Simulation summary

## Pr(HF)(BF4)2F [P21/m]
r2SCAN meta-GGA results
average electron effective mass: 3.90 m0

## Cu2FeSnS4 [I-42m]
r2SCAN meta-GGA results
average electron effective mass: 1.00 m0

## BaMg2MnSe4 [Cmcm]
r²SCAN+rVV10 results
average electron effective mass: 0.93 m0

## ZnNiVO4 [Imma]
r²SCAN+U results
average electron effective mass: 4.40 m0

## CaPbIn2O6 [R3]
r2SCAN meta-GGA results
average electron effective mass: 0.26 m0

## MgSc2S4 [R-3m], fixed MgAl2S4 cell
r²SCAN+rVV10 results
remark: doubtful
average electron effective mass: 4.47 m0

## Ba3As6N8O6 [P-3]
MGGAC results
average electron effective mass: 0.43 m0

## Ca3SnF2 [Cmcm]
r2SCAN meta-GGA results
average electron effective mass: 0.65 m0

## Sb2Se3 [R-3c]
r²SCAN+rVV10 results
average electron effective mass: 0.18 m0
expt.: Sb2Se3 (Pnma): electron mass 2.2 m_e

## Ra2PdH6 [Cmce]
r2SCAN meta-GGA results
average electron effective mass: 0.52 m0

## massicot (PbO)
rev-vdW-DF2 results
average electron effective mass: 0.33 m0

## P2Se [Pm]
r²SCAN+rVV10 results
average electron effective mass: 0.63 m0